First-principles data

Within HSE06, BN (F-43m) is found to have a volume of the conventional unit cell (Z = 4) of 46.51 Å³ and a volume per atom of 5.813 Å³. Al2CaCu3 (Pnma, #62) was studied in r2SCAN, where its unit-cell volume equals 407.8 Å³, its number of atoms in the cell equals 24 and its volume per atom equals 16.99 Å³. Within PBE+D3(BJ), Ge5SnSiC5 (Pm) is found to have a conventional cell volume of 169.8 Å³ and a number of atoms in the cell of 12. PdC10N2H10Cl2 (P-1) was studied in r²SCAN+rVV10, where its volume of the conventional unit cell equals 271.5 Å³, its number of atoms in the cell equals 25 and its volume per atom equals 10.86 Å³.